We ran MACE-MPA-0 (machine-learned potential) on orthorhombic Nb2CN [Pmmm] and found that its unit cell volume (16 atoms) is 179.1 Å³.
When hexagonal Cu3Sn [P63/mmc] is calculated with SevenNet-l3i5 (machine-learned potential), the cell volume V is 115.7 Å³ and the number of atoms in the cell is 8.
We ran HSE on tetragonal Cs2KRbSe2 [P-4m2] and found that its volume of the conventional unit cell is 276.3 Å³ and its number of formula units Z is 1.
We ran r²SCAN on Cu2InAlS4 [I-42m] and found that its cell volume V is 315.0 Å³ and its number of formula units Z is 2.